r2SCAN run on Cu₂Al₂Se₃S (space group C2) finished: √⟨u_a²⟩ of Se at 298 K = 0.096 Å, root-mean-square displacement of selenium atoms along b at 298 K = 0.095 Å, u_rms of Se along c at 298 K = 0.093 Å, √⟨u_a²⟩ of S at 298 K = 0.090 Å, root-mean-square displacement of sulfur atoms along b at 298 K = 0.094 Å, u_rms of S along c at 298 K = 0.095 Å
r2SCAN+rVV10 run on PuBr3-type neodymium(III) bromide finished: √⟨u_a²⟩ of Nd at 298 K = 0.087 Å, root-mean-square displacement of neodymium atoms along b at 298 K = 0.133 Å, u_rms of Nd along c at 298 K = 0.102 Å, √⟨u_a²⟩ of Br at 298 K = 0.115 Å, root-mean-square displacement of bromine atoms along b at 298 K = 0.124 Å, u_rms of Br along c at 298 K = 0.116 Å
r2SCAN run on Ba₂AgO₂F (space group R-3m) finished: u_rms of F along c at 298 K = 0.142 Å, root-mean-square displacement of fluorine perpendicular to the c axis at 298 K = 0.176 Å
r2SCAN run on ErTaO4 (space group P2/c) finished: √⟨u_a²⟩ of Er at 298 K = 0.060 Å, root-mean-square displacement of erbium atoms along b at 298 K = 0.063 Å, u_rms of Er along c at 298 K = 0.061 Å, √⟨u_a²⟩ of Ta at 298 K = 0.055 Å, root-mean-square displacement of tantalum atoms along b at 298 K = 0.058 Å, u_rms of Ta along c at 298 K = 0.052 Å
r2SCAN+rVV10 run on K₃GdAs₂S₈ (space group C2/c) finished: √⟨u_a²⟩ of As at 298 K = 0.126 Å, root-mean-square displacement of arsenic atoms along b at 298 K = 0.126 Å, u_rms of As along c at 298 K = 0.134 Å, √⟨u_a²⟩ of S at 298 K = 0.147 Å, root-mean-square displacement of sulfur atoms along b at 298 K = 0.155 Å, u_rms of S along c at 298 K = 0.146 Å
r2SCAN+rVV10 run on ZnInAlTe2Se2 (space group P1) finished: √⟨u_a²⟩ of Al at 298 K = 0.108 Å, root-mean-square displacement of aluminum atoms along b at 298 K = 0.108 Å, u_rms of Al along c at 298 K = 0.108 Å, √⟨u_a²⟩ of Te at 298 K = 0.111 Å, root-mean-square displacement of tellurium atoms along b at 298 K = 0.107 Å, u_rms of Te along c at 298 K = 0.110 Å
r2SCAN+rVV10 run on InOBr (indium oxide bromide) (space group Pmmn) finished: √⟨u_a²⟩ of Br at 298 K = 0.099 Å, root-mean-square displacement of bromine atoms along b at 298 K = 0.200 Å, u_rms of Br along c at 298 K = 0.108 Å
r2SCAN+U run on TiTaVO₆ (space group P4₂nm) finished: u_rms of Ti along c at 298 K = 0.071 Å, root-mean-square displacement of titanium perpendicular to the c axis at 298 K = 0.084 Å, u_rms of Ta along c at 298 K = 0.064 Å, root-mean-square displacement of tantalum perpendicular to the c axis at 298 K = 0.073 Å, u_rms of V along c at 298 K = 0.055 Å, root-mean-square displacement of vanadium perpendicular to the c axis at 298 K = 0.063 Å